[HSE06 + spin-orbit coupling] AuCuTeSe₃ (#11), CB electrons: highest power factor over relaxation time (300 K) = 3.7 ×10¹⁰ W/(m K² s), highest power factor over relaxation time (600 K) = 9.7 ×10¹⁰ W/(m K² s), highest power factor over relaxation time (900 K) = 18 ×10¹⁰ W/(m K² s)
[HSE06 + spin-orbit coupling] AlCa₆N₅ (#193), CB electrons: highest power factor over relaxation time (300 K) = 2.5 ×10¹⁰ W/(m K² s), highest power factor over relaxation time (600 K) = 7.1 ×10¹⁰ W/(m K² s), highest power factor over relaxation time (900 K) = 13 ×10¹⁰ W/(m K² s)
[r2SCAN + spin-orbit coupling] CuLi₃O₃ (#136), holes (remark: The undoped crystal's own electrons and holes change the coefficient by 10 μV/K or more up to 10¹⁸ per cm³ at 900 K, and the second set's often at heavier doping and lower temperature too. Those values hang on the gap, and on giving electrons and holes the same relaxation time. r2SCAN usually makes a gap too narrow; The holes are so heavy that they may hop rather than move in bands, which the calculation assumes): highest power factor over relaxation time (300 K) = 8.6 ×10¹⁰ W/(m K² s)
[r2SCAN + spin-orbit coupling] BaOCNI (#62), CB electrons: highest power factor over relaxation time (300 K) = 5.6 ×10¹⁰ W/(m K² s), highest power factor over relaxation time (600 K) = 16 ×10¹⁰ W/(m K² s), highest power factor over relaxation time (900 K) = 25 ×10¹⁰ W/(m K² s)
[r2SCAN + spin-orbit coupling] Sr4SbPO (I4mm), holes: highest power factor over relaxation time (300 K) = 5.9 ×10¹⁰ W/(m K² s), highest power factor over relaxation time (600 K) = 14 ×10¹⁰ W/(m K² s), highest power factor over relaxation time (900 K) = 24 ×10¹⁰ W/(m K² s)
[r2SCAN + spin-orbit coupling] MgGa2SiAs4 (I-42m), electrons: highest power factor over relaxation time (300 K) = 4.7 ×10¹⁰ W/(m K² s), highest power factor over relaxation time (600 K) = 16 ×10¹⁰ W/(m K² s), highest power factor over relaxation time (900 K) = 40 ×10¹⁰ W/(m K² s)
[r2SCAN + spin-orbit coupling] ordered HgSe₀.₂₅S₀.₇₅ (#31), holes (remark: The undoped crystal's own electrons and holes change the coefficient by 10 μV/K or more up to 10¹⁹ per cm³ at 300 K, up to 10²⁰ at 600 K and up to 10²⁰ at 900 K, and the second set's often at heavier doping and lower temperature too. Those values, of which some even have their sign reversed, hang on the overlap, and on giving electrons and holes the same relaxation time. r2SCAN can close a real gap): highest power factor over relaxation time (300 K) = 7.4 ×10¹⁰ W/(m K² s), highest power factor over relaxation time (600 K) = 23 ×10¹⁰ W/(m K² s), highest power factor over relaxation time (900 K) = 38 ×10¹⁰ W/(m K² s)
[r2SCAN + spin-orbit coupling] Zn₂VO₇P (#8), CB electrons (remark: The electrons are so heavy that they may hop rather than move in bands, which the calculation assumes): highest power factor over relaxation time (300 K) = 9.1 ×10¹⁰ W/(m K² s), highest power factor over relaxation time (600 K) = 14 ×10¹⁰ W/(m K² s), highest power factor over relaxation time (900 K) = 15 ×10¹⁰ W/(m K² s)
[HSE06 + spin-orbit coupling] SnGaF₅ (#15), CB electrons: highest power factor over relaxation time (300 K) = 7.0 ×10¹⁰ W/(m K² s), highest power factor over relaxation time (600 K) = 24 ×10¹⁰ W/(m K² s), highest power factor over relaxation time (900 K) = 45 ×10¹⁰ W/(m K² s)
[HSE06 + spin-orbit coupling] Ga₂Se₅ (#12), holes: highest power factor over relaxation time (300 K) = 14 ×10¹⁰ W/(m K² s), highest power factor over relaxation time (600 K) = 36 ×10¹⁰ W/(m K² s), highest power factor over relaxation time (900 K) = 51 ×10¹⁰ W/(m K² s)
[r2SCAN + spin-orbit coupling] AlGaCu₂Te₄ (#121), CB electrons (remark: The undoped crystal's own electrons and holes change the coefficient by 10 μV/K or more up to 10¹⁸ per cm³ at 600 K and up to 10¹⁹ at 900 K, and the second set's often at heavier doping and lower temperature too. Those values hang on the gap, and on giving electrons and holes the same relaxation time. r2SCAN usually makes a gap too narrow. HSE06 gives these bands a gap of 0.88 eV): highest power factor over relaxation time (with a coefficient of at least 100 microvolt per K, 600 K) = 13 ×10¹⁰ W/(m K² s), highest power factor over relaxation time (with a coefficient of at least 100 microvolt per K, 900 K) = 26 ×10¹⁰ W/(m K² s)
[r2SCAN + spin-orbit coupling] Sr₂Sb₂O₂S₃ (#12), holes: highest power factor over relaxation time (with a coefficient of at least 100 microvolt per K, 300 K) = 5.8 ×10¹⁰ W/(m K² s), highest power factor over relaxation time (with a coefficient of at least 100 microvolt per K, 600 K) = 28 ×10¹⁰ W/(m K² s)
[r2SCAN + spin-orbit coupling] GaScSr₂O₅ (#46), CB electrons: highest power factor over relaxation time (300 K) = 2.8 ×10¹⁰ W/(m K² s), highest power factor over relaxation time (600 K) = 7.7 ×10¹⁰ W/(m K² s), highest power factor over relaxation time (900 K) = 13 ×10¹⁰ W/(m K² s)
[r2SCAN + spin-orbit coupling] Pb3ZrTi2O9 (Pmm2), electrons: highest power factor over relaxation time (300 K) = 11 ×10¹⁰ W/(m K² s), highest power factor over relaxation time (600 K) = 16 ×10¹⁰ W/(m K² s), highest power factor over relaxation time (900 K) = 19 ×10¹⁰ W/(m K² s)
[r2SCAN + spin-orbit coupling] K2CuVSe4 (Fddd), electrons (remark: The undoped crystal's own electrons and holes change the coefficient by 10 μV/K or more up to 10¹⁹ per cm³ at 900 K, and the second set's often at heavier doping and lower temperature too. Those values hang on the gap, and on giving electrons and holes the same relaxation time. r2SCAN usually makes a gap too narrow): highest power factor over relaxation time (300 K) = 9.5 ×10¹⁰ W/(m K² s), highest power factor over relaxation time (600 K) = 16 ×10¹⁰ W/(m K² s), highest power factor over relaxation time (900 K) = 18 ×10¹⁰ W/(m K² s)
[HSE06 + spin-orbit coupling] MgAl2SiN4 (I-42m), electrons: highest power factor over relaxation time (300 K) = 2.6 ×10¹⁰ W/(m K² s), highest power factor over relaxation time (600 K) = 8.8 ×10¹⁰ W/(m K² s), highest power factor over relaxation time (900 K) = 22 ×10¹⁰ W/(m K² s)
[r2SCAN + spin-orbit coupling] ordered GeSe₀.₅S₀.₅ (#160), CB electrons (remark: The undoped crystal's own electrons and holes change the coefficient by 10 μV/K or more up to 10¹⁹ per cm³ at 600 K and up to 10¹⁹ at 900 K, and the second set's often at heavier doping and lower temperature too. Those values hang on the gap, and on giving electrons and holes the same relaxation time. r2SCAN usually makes a gap too narrow. HSE06 gives these bands a gap of 0.64 eV): highest power factor over relaxation time (300 K) = 16 ×10¹⁰ W/(m K² s), highest power factor over relaxation time (600 K) = 42 ×10¹⁰ W/(m K² s), highest power factor over relaxation time (900 K) = 71 ×10¹⁰ W/(m K² s)
[r2SCAN + spin-orbit coupling] RbLiN₂H₄ (#62), CB electrons: highest power factor over relaxation time (300 K) = 2.8 ×10¹⁰ W/(m K² s), highest power factor over relaxation time (600 K) = 8.1 ×10¹⁰ W/(m K² s), highest power factor over relaxation time (900 K) = 14 ×10¹⁰ W/(m K² s)
[r2SCAN + spin-orbit coupling] half-Heusler titanium nickel tin, CB electrons (remark: The undoped crystal's own electrons and holes change the coefficient by 10 μV/K or more up to 10¹⁹ per cm³ at 600 K and up to 10²⁰ at 900 K, and the second set's often at heavier doping and lower temperature too. Those values hang on the gap, and on giving electrons and holes the same relaxation time. HSE06 gives these bands a gap of 0.60 eV): highest power factor over relaxation time (300 K) = 15 ×10¹⁰ W/(m K² s), highest power factor over relaxation time (600 K) = 39 ×10¹⁰ W/(m K² s), highest power factor over relaxation time (900 K) = 65 ×10¹⁰ W/(m K² s)
[r2SCAN + spin-orbit coupling] Y₂VO₈As (#119), holes: highest power factor over relaxation time (300 K) = 16 ×10¹⁰ W/(m K² s), highest power factor over relaxation time (600 K) = 40 ×10¹⁰ W/(m K² s), highest power factor over relaxation time (900 K) = 52 ×10¹⁰ W/(m K² s)
[r2SCAN + spin-orbit coupling] strontium gallate (#14), CB electrons: highest power factor over relaxation time (300 K) = 2.5 ×10¹⁰ W/(m K² s), highest power factor over relaxation time (600 K) = 7.0 ×10¹⁰ W/(m K² s), highest power factor over relaxation time (900 K) = 13 ×10¹⁰ W/(m K² s)
[r2SCAN + spin-orbit coupling] SnIn₂MgO₆ (#146), CB electrons: highest power factor over relaxation time (300 K) = 2.0 ×10¹⁰ W/(m K² s), highest power factor over relaxation time (600 K) = 5.7 ×10¹⁰ W/(m K² s), highest power factor over relaxation time (900 K) = 10 ×10¹⁰ W/(m K² s)
[r2SCAN + spin-orbit coupling] K2NiF4-type MgRb₂F₄, holes (remark: The holes are so heavy that they may hop rather than move in bands, which the calculation assumes): highest power factor over relaxation time (300 K) = 15 ×10¹⁰ W/(m K² s), highest power factor over relaxation time (600 K) = 20 ×10¹⁰ W/(m K² s), highest power factor over relaxation time (900 K) = 23 ×10¹⁰ W/(m K² s)
[r2SCAN + spin-orbit coupling] AlBa₃P₃ (#64), holes (remark: The undoped crystal's own electrons and holes change the coefficient by 10 μV/K or more up to 10¹⁸ per cm³ at 900 K, and the second set's often at heavier doping and lower temperature too. Those values hang on the gap, and on giving electrons and holes the same relaxation time. r2SCAN usually makes a gap too narrow. HSE06 gives these bands a gap of 1.31 eV): highest power factor over relaxation time (300 K) = 10 ×10¹⁰ W/(m K² s), highest power factor over relaxation time (600 K) = 20 ×10¹⁰ W/(m K² s), highest power factor over relaxation time (900 K) = 25 ×10¹⁰ W/(m K² s)
[r2SCAN + spin-orbit coupling] SnZnO₂ (#12), CB electrons: highest power factor over relaxation time (300 K) = 5.9 ×10¹⁰ W/(m K² s), highest power factor over relaxation time (600 K) = 14 ×10¹⁰ W/(m K² s), highest power factor over relaxation time (900 K) = 21 ×10¹⁰ W/(m K² s)
[HSE06 + spin-orbit coupling] NaMg(SO4)F·2H2O (P21/m), holes (remark: The holes are so heavy that they may hop rather than move in bands, which the calculation assumes): highest power factor over relaxation time (300 K) = 6.1 ×10¹⁰ W/(m K² s), highest power factor over relaxation time (600 K) = 7.0 ×10¹⁰ W/(m K² s), highest power factor over relaxation time (900 K) = 6.7 ×10¹⁰ W/(m K² s)
[HSE06 + spin-orbit coupling] BeZnTe₂ (#115), CB electrons: highest power factor over relaxation time (with a coefficient of at least 100 microvolt per K, 300 K) = 2.3 ×10¹⁰ W/(m K² s), highest power factor over relaxation time (with a coefficient of at least 100 microvolt per K, 600 K) = 47 ×10¹⁰ W/(m K² s)
[r2SCAN + spin-orbit coupling] In₃AgP₂Te₂ (#115), CB electrons (remark: The undoped crystal's own electrons and holes change the coefficient by 10 μV/K or more up to 10¹⁸ per cm³ at 600 K and up to 10¹⁹ at 900 K, and the second set's often at heavier doping and lower temperature too. Those values hang on the gap, and on giving electrons and holes the same relaxation time. r2SCAN usually makes a gap too narrow. HSE06 gives these bands a gap of 0.60 eV): highest power factor over relaxation time (300 K) = 1.0 ×10¹⁰ W/(m K² s), highest power factor over relaxation time (600 K) = 5.7 ×10¹⁰ W/(m K² s), highest power factor over relaxation time (900 K) = 15 ×10¹⁰ W/(m K² s)
[HSE06 + spin-orbit coupling] Ta₃LaO₉ (#62), CB electrons: highest power factor over relaxation time (300 K) = 22 ×10¹⁰ W/(m K² s), highest power factor over relaxation time (600 K) = 35 ×10¹⁰ W/(m K² s), highest power factor over relaxation time (900 K) = 47 ×10¹⁰ W/(m K² s)
[r2SCAN + spin-orbit coupling] AgZn2F5 (Cmcm), holes: highest power factor over relaxation time (300 K) = 19 ×10¹⁰ W/(m K² s), highest power factor over relaxation time (600 K) = 26 ×10¹⁰ W/(m K² s), highest power factor over relaxation time (900 K) = 28 ×10¹⁰ W/(m K² s)
[r2SCAN + spin-orbit coupling] AlGaIn₂Te₄ (#5), holes (remark: The undoped crystal's own electrons and holes change the coefficient by 10 μV/K or more up to 10¹⁹ per cm³ at 600 K and up to 10²⁰ at 900 K, and the second set's often at heavier doping and lower temperature too. Those values, of which some even have their sign reversed, hang on the gap, and on giving electrons and holes the same relaxation time. r2SCAN usually makes a gap too narrow. HSE06 gives these bands a gap of 0.70 eV): highest power factor over relaxation time (300 K) = 12 ×10¹⁰ W/(m K² s), highest power factor over relaxation time (600 K) = 29 ×10¹⁰ W/(m K² s), highest power factor over relaxation time (900 K) = 52 ×10¹⁰ W/(m K² s)
[HSE06 + spin-orbit coupling] Zn₄CdTe₄Se (#44), holes: highest power factor over relaxation time (300 K) = 5.7 ×10¹⁰ W/(m K² s), highest power factor over relaxation time (600 K) = 15 ×10¹⁰ W/(m K² s), highest power factor over relaxation time (900 K) = 26 ×10¹⁰ W/(m K² s)